First-principles data

compound & symmetry & functional & result \\
\hline
hexagonal Ga1 Mn6 Si5 Zr1 & P$\bar{6}$m2, hexagonal & SevenNet-l3i5 (machine-learned potential) & elastic tensor component C$_{44}$ 86.16 GPa; Poisson's ratio (Voigt–Reuss–Hill average) 0.261; speed of sound (longitudinal, polycrystalline) 6.929 km/s; polycrystalline transverse sound velocity 3.940 km/s; elastic-constant Debye temperature T$_D$ 558.1 K \\
monoclinic P2 Pd1 Re1 & P2$_1$/m, monoclinic & r2SCAN+rVV10 & net magnetization 0.0 μB/atom \\
monoclinic S2 Sn1 Sr1 & P2$_1$/c, monoclinic & r2SCAN + SOC & electrical conductivity per relaxation time σ/τ of the undoped material at 900 K 0.00051 ×10¹⁸ per Ω m s \\
orthorhombic Mg1 Rh1 Y1 & Pnma, orthorhombic & r²SCAN & ρ$_a$(300 K) 25 micro-ohm cm; b-axis resistivity at 300 K 21 micro-ohm cm; c-axis resistivity at 300 K 31 micro-ohm cm \\